Calculated properties

Q: What does hybrid DFT (HSE06) give for Ag3 B5 O9 (No. 19)?
A: The calculated smallest direct gap is 3.28 eV and the calculated E_gap with SO coupling is 3.22 eV.

Task: estimate the DFT (r2SCAN) result for Ti1 V1 Zn4 (No. 123).
Answer: degree of spin polarisation at the Fermi energy 0.0 %

Q: What does r2SCAN+rVV10 give for C8H16N2O3 (No. 2)?
A: The energy above the convex hull is 88 meV per atom, the cohesion energy is 4.43 eV/atom and the mass density is 1.37 g/cm³.

Q: What does hybrid DFT (HSE06) give for Cd1 In2 O6 Ti1 (No. 146)?
A: The calculated smallest direct gap is 3.85 eV and the calculated E_gap with SO coupling is 3.57 eV.

Q: What does DSH give for ordered Mg0.75Zn0.25S (No. 121)?
A: The calculated energy band gap is 5.10 eV.

Task: estimate the DFT (r2SCAN) result for Cu3NbTe2S2 (Cmm2) (at 300 K).
Answer: lattice thermal conductivity (k_L) 5.3 W/mK, lattice thermal conductivity without isotope scattering 5.4 W/mK, phonon thermal conductivity for a grain size of 100 nm 2.9 W/mK, lattice thermal diffusivity 3.2 mm²/s, volumetric heat capacity at constant volume 1.64 MJ/(m³ K) and heat-capacity-weighted anharmonic linewidth (% of frequency) 1.7

Q: What does hybrid DFT (HSE06) give for Cd_{Al} in Al1 Ru1 Zr1 (No. 157) (substituted fraction x = 1/9)?
A: The energy of substitution is 1.62 eV.

Q: What does DFT (LDA) give for Ag1 Se4 Sr2 Y1 (No. 10)?
A: The V/N is 25.5 Å^3/atom.

Q: What does r2SCAN+rVV10 give for C6H10O3 (C2/c)?
A: The mean C Bader volume is 7.4 Å³, the mean H Bader volume is 5.5 Å³ and the mean O Bader volume is 15.9 Å³.

Task: estimate the DFT (r2SCAN) result for ScZr2Se (Cmcm).
Answer: minimum zirconium–selenium bond distance d_min 2.78 Å and minimum scandium–selenium bond distance d_min 2.83 Å

Task: estimate the r2SCAN+rVV10 result for lithium tetraiodoindate (No. 14).
Answer: size of the In NMR quadrupolar coupling C_Q 77.3 MHz and In NQR frequency ν_NQR (highest line) 11.8 MHz

Q: What does r2SCAN+rVV10 give for Cu4 Ge2 Lu1 Si2 Y3 (No. 63)?
A: The mass density is 6.76 g/cm³, the E_compound − E_competing phases is 5 meV per atom, the cohesion energy is 5.07 eV/atom and the total DOS at the Fermi energy is 0.34 per eV per atom.